HSEsol run on AuMoTi2 (space group P4/mmm) finished: density of states within about 0.2 eV of the Fermi level = 0.611 states/eV per atom, mean Fermi velocity = 4.044 10⁵ m/s